Q: What does r2SCAN meta-GGA give for K2MnTe2 in Ibam?
A: The maximum local magnetic moment is 4.30 Bohr magnetons, the magnetic polarization J is 0.00 T and the energy of the lowest non-ferromagnetic order relative to the ferromagnetic state is -123 meV per magnetic atom.